cubic Laves phase EuAl2, (111) surface plane, outermost layer half a plane of Al, subsurface Eu / DFT (r2SCAN) / tensile surface stress averaged over directions 1.2 N/m
vanadium oxide VO2 (space group Pca2_1), (110) surface plane, outermost layer O, subsurface V / r2SCAN+U / tensile surface stress averaged over directions 1.9 N/m